Simulation summary

| Compound | Symmetry | Method | Remark | Magnetic moment [μB per formula unit] |
|---|---|---|---|---|
| GdPdSb | P63mc | r²SCAN | other calculations of this phase find no net moment | 7.02 |
| LiCaCrF6 | P-31c | r²SCAN+U | the magnetic order is undecided | 3.00 |
| SrAuSn3 | P4/nmm | r²SCAN | - | 0.00 |
| Ba2Ge2Te5 | Pna21 | r²SCAN+rVV10 | - | 0.00 |
| NaAuS | Cmcm | r²SCAN+rVV10 | - | 0.00 |
| calcite-type VBO3 | - | SCAN | - | 2.0 |
| Zn8Hf12N9 | P-3 | r²SCAN | - | 0.00 |
| V2CrGaO6 | R3 | PBEsol+SOC | other calculations of this phase find no net moment | 1.0 |
| Gd-211 (BaGd2CuO5) | - | r²SCAN+U | in its own antiferromagnetic order | 0.00 |
| NH4SiBr3 | R3m | r²SCAN+D4 | - | 0.00 |
| CeTeCl | P4/nmm | HISS | other calculations of this phase find no net moment | 1.00 |
| NaAlH4 | I-4 | GGA-PBE | - | 0.00 |
| TiSi | P4/mmm | r²SCAN | - | 0.00 |
| CdCoSe2 | P-4m2 | r²SCAN+SOC | not the ground state | 3.00 |
| Ag2Pd2Ni | P2/m | r²SCAN | another spin order may be lower | 1.11 |
| Ca2MnS3 | Pnma | r²SCAN+rVV10 | - | 0.00 |